Simulation summary

optB88-vdW run on calcium cyanamide (R-3m), on the lattice of CdCN2 finished: lowest optical-branch frequency at the BZ center (negative for an imaginary mode) = 262.5 cm^-1
PET-OMAD-S (machine-learned potential) run on AuSn3 (Pm-3m) finished: lowest optical-branch frequency at the BZ center (negative for an imaginary mode) = -25.92 cm^-1
r2SCAN run on ordered Ga0.5Al0.5N (P4/mmm), -1% uniaxial strain along [001] finished: lowest optical-branch frequency at the BZ center (negative for an imaginary mode) = 233.6 cm^-1
BLYP+D3 run on GaAl2Sb2As (I-4m2) finished: lowest optical-branch frequency at the BZ center (negative for an imaginary mode) = 63.48 cm^-1
PBEsol run on fluorite-type nickel disilicide finished: lowest optical-branch frequency at the BZ center (negative for an imaginary mode) = 310.0 cm^-1, electron-phonon mass enhancement parameter λ = 0.271, electronic MFP λe (T = 300 K) = 13.35 nm
PBEsol run on MgCNi3 (Pm-3m) finished: lowest optical-branch frequency at the BZ center (negative for an imaginary mode) = 137.8 cm^-1
MACE-MPA-0 (machine-learned potential) run on TiTaN2 (P-3m1) finished: lowest optical-branch frequency at the BZ center (negative for an imaginary mode) = 138.7 cm^-1
PBEsol+D3(BJ) run on 1T-tin disulfide, +1% biaxial strain in the (0001) plane finished: lowest optical-branch frequency at the BZ center (negative for an imaginary mode) = 207.6 cm^-1